## SrMgZn in P4/nmm
GGA-PBEsol results
resistivity times mean free path, ρλ (in the basal plane): 10.36 10⁻¹⁶ Ω m²
resistivity times mean free path, ρλ (along c): 48.01 10⁻¹⁶ Ω m²
Poisson's ratio (Hill average): 0.279
longitudinal speed of sound in a polycrystal: 3.803 km/s
transverse speed of sound in a polycrystal: 2.106 km/s
elastic Debye temperature: 232.2 K

## ZnNi$_3$O$_7$ in R$\bar{3}$
r²SCAN+U results
energy above hull: 118 meV/atom
density: 5.32 g/cm³

## Sc$_5$RhIr$_4$ in P4/mmm
r2SCAN meta-GGA results
interband ε2 (0.5 eV): 89
interband ε2 (0.75 eV): 83
interband ε2 (1 eV): 67
interband ε2 (1.25 eV): 39
interband ε2 (1.5 eV): 24
interband ε2 (2 eV): 11

## BaPtS$_2$ in Cmcm, free holes
HSE06+SOC results
Seebeck coefficient at 900 K (doping 1e+18 per cm³): 292 μV/K
Seebeck coefficient at 900 K (doping 1e+19 per cm³): 514 μV/K
Seebeck coefficient at 900 K (doping 1e+20 per cm³): 326 μV/K
Seebeck coefficient at 900 K (doping 1e+21 per cm³): 124 μV/K

## K$_2$PdBr$_5$ in I4mm
r²SCAN+rVV10 results
energy above hull: 66 meV/atom
cohesive energy: 2.85 eV/atom
density: 3.77 g/cm³

## CuMnSn$_2$Te$_5$ in Cmc2$_1$
r²SCAN+rVV10 results
sizes of spin moments (with spin-orbit coupling, Mn): 3.85 μB
net spin moment (with spin-orbit coupling): 3.21 μB per formula unit

## NaCl-type gadolinium monosulfide
r2SCAN meta-GGA results
states at the Fermi level: 0.45 per eV per atom

## Ca$_2$Ni$_3$Pt in R$\bar{3}$m
r2SCAN meta-GGA results
formation energy: -0.4 eV per atom

## W$_2$Nb in Cmcm, (100) plane strained biaxially by +1.2%
MS2 results
density of states within about 0.2 eV of the Fermi level: 0.432 states/eV per atom

## Ba$_2$CaPt$_4$Bi$_3$ in P$\bar{4}$m2
r²SCAN+rVV10 results
absorption of a small sphere in water (400 to 700 nm): 18 μm²/μm³
absorption of a small sphere in water (700 to 1350 nm): 6.9 μm²/μm³

## Ca2Mn3O8 in C2/m
HSE06 hybrid DFT results
remark: without scattering by spins
lattice thermal conductivity along a at 300 K by the Boltzmann equation in HSE06: 12.83 W/(m K)
lattice thermal conductivity along b at 300 K by the Boltzmann equation in HSE06: 17.99 W/(m K)
lattice thermal conductivity along c at 300 K by the Boltzmann equation in HSE06: 21.18 W/(m K)
mean lattice thermal conductivity with one isotope of each element at 300 K by the Boltzmann equation in HSE06: 17.19 W/(m K)
lattice thermal conductivity in its best direction at 300 K by the Boltzmann equation in HSE06: 21.19 W/(m K)

## germanium monosulfide in P4/nmm, free holes
HSE06+SOC results
highest power factor over relaxation time (300 K): 28 ×10¹⁰ W/(m K² s)
highest power factor over relaxation time (600 K): 79 ×10¹⁰ W/(m K² s)
highest power factor over relaxation time (900 K): 130 ×10¹⁰ W/(m K² s)